Simulation summary

Experiment gives unstrained BeTe (zinc blende, F-43m) a smallest direct gap of 4.1 eV (300 K, optical reflection). Within r²SCANh, B3 BeTe (+4.5% shear, axes [110] and [001]) is found to have a calculated minimum vertical band gap of 4.065 eV, an energy difference ΔE with respect to the unstrained lattice of 7.578 meV atom⁻¹ and a shearing stress of 2.390 GPa. SnB2TiO6 (space group #148) was studied in HSE06, where its calculated minimum vertical band gap equals 3.239 eV. InAl3PAs3 (space group Pmm2) (-2.4% uniaxial strain along [001], other dimensions held) was studied in DD-RSH-CAM, where its calculated minimum vertical band gap equals 1.981 eV. Within DD-RSH-CAM, BaLaAgS3 (space group #63) (uniaxial [001] strain of +1.5%) is found to have a calculated minimum vertical band gap of 3.465 eV.